First-principles data

r2SCAN+U run on K3AcPu2O9 [C2] finished: cell volume (30 atoms) = 506.7 Å³, volume per atom = 16.89 Å³
DFT (PBEsol) run on TlCu4S3 [P4/mmm] finished: volume of the unit cell = 134.0 Å³, number of atoms in the cell = 8, volume per atom = 16.75 Å³
r2SCAN+D3(BJ) run on 1T-PtS₂ finished: volume of the conventional unit cell (Z = 1) = 55.58 Å³, volume per atom = 18.53 Å³
DFT (PBEsol) run on Pd2Cu2H3 [Cmmm] finished: volume of the conventional unit cell = 119.8 Å³, number of formula units Z = 2
MACE-MPA-0 (machine-learned potential) run on Al3 Mn5 [I4/mcm] finished: unit cell volume = 422.6 Å³, number of formula units Z = 4
SevenNet-0 (machine-learned potential) run on Cu3 Nb1 O8 Ta1 [P1] (remark: not the ground state) finished: unit cell volume = 158.5 Å³, number of atoms in the cell = 13, volume per atom = 12.19 Å³
r2SCAN+rVV10 run on Ge1 Se3 Ti1 [Fddd] finished: unit-cell volume (Z = 16) = 1849 Å³, volume per atom = 23.11 Å³
r2SCAN+rVV10 run on C2 F1 K3 Pd1 [P4/mmm] finished: volume of the unit cell (7 atoms) = 159.5 Å³
DFT (PBEsol) run on BaTh(BO3)2 [R-3] finished: unit cell volume (hexagonal axes) = 443.1 Å³, number of formula units Z = 3, volume per atom = 14.77 Å³
DFT (PBEsol) run on Mg1 Sr1 Zn1 [P4/nmm] finished: unit-cell volume (Z = 2) = 163.3 Å³, volume per atom = 27.21 Å³
DFT (PBEsol) run on As1 Sb5 Y6 [C2/m] finished: unit cell volume = 666.7 Å³, number of formula units Z = 2
DFT (r2SCAN) run on Cu4 O1 [Pmmm] finished: unit cell volume (Z = 16) = 894.4 Å³, volume per atom = 11.18 Å³
DFT (PBEsol) run on Co5Al6 [Immm] finished: unit cell volume = 266.3 Å³, number of formula units Z = 2, volume per atom = 12.11 Å³
hybrid DFT (HSE06) run on Ca2ScC3 [Immm] finished: unit-cell volume (Z = 2) = 204.0 Å³, volume per atom = 17.00 Å³
DFT (r2SCAN) run on In5 Mg3 Ru2 [Pm] finished: unit-cell volume = 203.1 Å³, number of atoms in the cell = 10, volume per atom = 20.31 Å³
GFN1-xTB (tight binding) run on Ga1 In3 N4 [P6₃mc] finished: cell volume = 257.2 Å³, number of formula units Z = 2, volume per atom = 16.07 Å³
DFT (PBE) run on In4 N1 P1 Sb2 [R3m] finished: cell volume V (hexagonal axes) = 687.3 Å³, number of formula units Z = 3
DFT (r2SCAN) run on Mg2 S3 Zn1 [Cc] finished: conventional cell volume = 517.2 Å³, number of atoms in the cell = 24
MACE-MPA-0 (machine-learned potential) run on C1 Ge1 Sn2 [P4̄m2] finished: volume of the unit cell = 89.00 Å³, number of formula units Z = 1, volume per atom = 22.25 Å³
SevenNet-0 (machine-learned potential) run on In1 O1 Sr3 [Pm3̄m] finished: conventional cell volume (Z = 1) = 141.7 Å³
r2SCAN+rVV10 run on Te4 Zr1 [P4/mcc] finished: unit-cell volume (10 atoms) = 317.2 Å³, volume per atom = 31.72 Å³
DFT (LDA) run on Mo1 N1 [P6₃/mmc] finished: conventional cell volume = 77.84 Å³, number of atoms in the cell = 8
hybrid DFT (HSE06) run on Cu4 Ge1 La2 Sb3 [P4̄m2] finished: volume of the unit cell (10 atoms) = 210.8 Å³
HSE06+D3 run on rock-salt CaSe finished: unit cell volume (8 atoms) = 198.5 Å³
DFT (r2SCAN) run on ordered W₀.₇₅Mo₀.₂₅O₂ [P2] finished: volume of the conventional unit cell = 130.4 Å³, number of atoms in the cell = 12, volume per atom = 10.87 Å³
MACE-MPA-0 (machine-learned potential) run on Ba1 Fe1 H1 O2 [P4/mmm] finished: conventional cell volume = 64.43 Å³, number of formula units Z = 1
hybrid DFT (HSE06) run on B2 Ga1 O6 Sr1 [R3̄] finished: cell volume V (hexagonal axes, Z = 3) = 341.6 Å³, volume per atom = 11.39 Å³
DFT (PBEsol) run on Co1 Sn2 [I4/mcm] finished: unit cell volume (12 atoms) = 212.8 Å³
DFT (r2SCAN) run on Li4MgPt2In [P-4m2] finished: unit cell volume (8 atoms) = 124.1 Å³, volume per atom = 15.51 Å³
DFT (PBE) run on Hf1 O4 W1 [Cmmm] finished: cell volume = 146.1 Å³, number of formula units Z = 2
DFT (r2SCAN) run on Ge2 Nb1 Ni2 Zr1 [Pmn2₁] finished: cell volume = 177.5 Å³, number of formula units Z = 2
r2SCAN+rVV10 run on Ge1 Pt1 Se1 [Pca2₁] finished: unit cell volume = 220.8 Å³, number of atoms in the cell = 12, volume per atom = 18.40 Å³